First-principles data

- U4Co3Ni in No. 160: the RPA on the volume (on r2SCAN's orbitals) V_RPA 14.77 Å^3/atom
- Mg5Te4S in No. 82: the RPA on the volume (on r2SCAN's orbitals) V_RPA 30.81 Å^3/atom